DFT results

At the r²SCAN level, MgAu4Ga (Cmmm) shows a mean interband ε″ (800–2500 nm) of 31.
At the r²SCAN level, Pd₁₂Zr₃Hf (P4/mmm) shows a mean interband ε″ (800–2500 nm) of 12.
According to r²SCAN+rVV10, Sc4Bi3Se (Cmmm) has a mean interband ε″ (800–2500 nm) of 11.
According to r²SCAN+rVV10, Ba2PdSb2 (C2/m) has a mean interband ε″ (800–2500 nm) of 9.7.
At the r²SCAN level, Al₃RhZr₃Si₂ (P-62m) shows a mean interband ε″ (800–2500 nm) of 33.
According to r²SCAN, SnAu₉Ag₂ (P4/mmm) has a mean interband ε″ (800–2500 nm) of 33.
At the r²SCAN level, Pd8Ga2Si (C2/m) shows a mean interband ε″ (800–2500 nm) of 40.
According to r²SCAN, TaSnSe₂ (C2) has a mean interband ε″ (800–2500 nm) of 29.
According to r²SCAN, PtNiTa (Ama2) has a mean interband ε″ (800–2500 nm) of 13.
According to r²SCAN, Pt₈Nb (I4/mmm) has a mean interband ε″ (800–2500 nm) of 54.
According to r²SCAN, Al₄PdLa₂Ge₂ (I4/mmm) has a mean interband ε″ (800–2500 nm) of 20.
According to r²SCAN, Zr6PdN (P-1) has a mean interband ε″ (800–2500 nm) of 41.